Calculated properties

Pd3Ca2Si (R-3m, #166)
functional: DFT (r2SCAN)
cell volume (hexagonal axes): 327.1 Å³
number of atoms in the cell: 18

GaS (P63/mmc, #194)
functional: PBEsol+D3(BJ)
cell volume: 67.95 Å³
number of formula units Z: 2

BeMg3S4 (R-3m, #166)
functional: DFT (r2SCAN)
cell volume (hexagonal axes): 390.8 Å³
number of atoms in the cell: 24

BaSr2Al9 (R-3m)
functional: DFT (r2SCAN)
cell volume (hexagonal axes, Z = 3): 811.8 Å³